{"formula": "HNbS2", "sg": "R3m", "xc": "rev-vdW-DF2", "unit-cell volume (hexagonal axes, Z = 3) [Å³]": 180.0}
{"formula": "elpasolite Cs2F6GaK", "xc": "r2SCAN", "unit-cell volume [Å³]": 723.6, "number of formula units Z": 4}
{"formula": "O9S2Sb2", "sg": "C2/c", "xc": "r2SCAN", "unit-cell volume [Å³]": 1435, "number of formula units Z": 8}
{"formula": "Mg3BN3", "sg": "P63/mmc", "xc": "r²SCANh", "unit-cell volume [Å³]": 172.3, "number of formula units Z": 2, "volume per atom [Å³]": 12.30}
{"formula": "Ba2NiTe2F2", "sg": "P-4m2", "xc": "r2SCAN", "unit-cell volume (Z = 1) [Å³]": 174.8, "volume per atom [Å³]": 24.97}
{"formula": "ZrTi2Co", "sg": "Cmcm", "xc": "r2SCAN", "unit-cell volume [Å³]": 268.2, "number of atoms in the cell": 16}
{"formula": "Al3Ge3Y", "sg": "P63/mmc", "xc": "r2SCAN", "unit-cell volume [Å³]": 304.8, "number of formula units Z": 2}
{"formula": "GeSnTe2", "sg": "R-3m", "xc": "LDA", "unit-cell volume (hexagonal axes, 12 atoms) [Å³]": 334.9}
{"formula": "Ba2GaO3", "sg": "P21/c", "xc": "r2SCAN", "unit-cell volume (Z = 8) [Å³]": 928.8, "volume per atom [Å³]": 19.35}
{"formula": "La2PdZnAs2O2", "sg": "P-4m2", "xc": "r2SCAN", "unit-cell volume (8 atoms) [Å³]": 150.2, "volume per atom [Å³]": 18.78}
{"formula": "HgN2V12Zn3", "sg": "I4mm", "xc": "PBEsol", "unit-cell volume [Å³]": 445.5, "number of atoms in the cell": 36}
{"formula": "BrI5NbRb2", "sg": "I4mm", "xc": "r²SCAN+rVV10", "unit-cell volume [Å³]": 710.5, "number of formula units Z": 2}
{"formula": "GeMo2Si3", "sg": "Amm2", "xc": "PW91", "unit-cell volume (12 atoms) [Å³]": 168.8, "volume per atom [Å³]": 14.07}
{"formula": "spinel CdAl2O4", "sg": "Fd-3m", "xc": "HSE06", "unit-cell volume (56 atoms) [Å³]": 589.1, "volume per atom [Å³]": 10.52}
{"formula": "Br4Na3Rb", "sg": "Pm-3m", "xc": "PET-OMAD-S (machine-learned potential)", "unit-cell volume [Å³]": 247.0, "number of atoms in the cell": 8, "volume per atom [Å³]": 30.87}
{"formula": "Cu2InMnSe4", "sg": "I-42m", "xc": "r2SCAN", "unit-cell volume [Å³]": 374.4, "number of atoms in the cell": 16}
{"formula": "Pb3SeTe2", "sg": "P4/nmm", "xc": "PBEsol", "unit-cell volume (Z = 2) [Å³]": 381.9, "volume per atom [Å³]": 31.82}
{"formula": "CuGa2NiZr8", "sg": "P422", "xc": "PBEsol", "unit-cell volume (12 atoms) [Å³]": 226.9}
{"formula": "C2NTa3", "sg": "Ama2", "xc": "PBEsol", "unit-cell volume (Z = 4) [Å³]": 281.6}
{"formula": "B2 AgLa", "xc": "CHGNet 0.3.0 (machine-learned potential)", "unit-cell volume (2 atoms) [Å³]": 56.53}
{"formula": "GaPPd5", "sg": "P4/mmm", "xc": "r2SCAN", "unit-cell volume (7 atoms) [Å³]": 103.2}
{"formula": "CHf2N3Zr2", "sg": "P4mm", "xc": "PBEsol", "unit-cell volume (Z = 1) [Å³]": 94.70, "volume per atom [Å³]": 11.84}
{"formula": "Ga5Nd3O12", "sg": "Ia-3d", "xc": "r2SCAN", "unit-cell volume [Å³]": 1971, "number of atoms in the cell": 160}
{"formula": "Cd2MgNiO4", "sg": "P3m1", "xc": "r2SCAN", "unit-cell volume [Å³]": 110.3, "number of atoms in the cell": 8, "volume per atom [Å³]": 13.79}
{"formula": "marcasite FeS2", "sg": "Pnnm", "xc": "PET-OMAD-S+D3(BJ) (machine-learned potential)", "unit-cell volume [Å³]": 75.94, "number of formula units Z": 2}
{"formula": "Pb2SSe", "sg": "R3m", "xc": "PET-MAD-S 1.6 (machine-learned potential)", "unit-cell volume (hexagonal axes, 12 atoms) [Å³]": 337.6}
{"formula": "AgAu3Bi4Cs8", "sg": "C2/m", "xc": "PBEsol+D3", "unit-cell volume (Z = 2) [Å³]": 1256, "volume per atom [Å³]": 39.26}
{"formula": "O8SiTi3", "sg": "Cmmm", "xc": "PBEsol", "unit-cell volume [Å³]": 233.0, "number of atoms in the cell": 24}
{"formula": "Re3Ta5", "sg": "P4/mmm", "xc": "r2SCAN", "unit-cell volume (8 atoms) [Å³]": 132.9}
{"formula": "HgNa2S3SeSi", "sg": "Cm", "xc": "SevenNet-0 (machine-learned potential)", "unit-cell volume (16 atoms) [Å³]": 388.9}
{"formula": "Ca2MgY", "sg": "P4mm", "xc": "mBEEF", "unit-cell volume (Z = 1) [Å³]": 141.5}
{"formula": "BiCs3O4", "sg": "Imm2", "xc": "r²SCAN+rVV10", "unit-cell volume [Å³]": 424.2, "number of formula units Z": 2}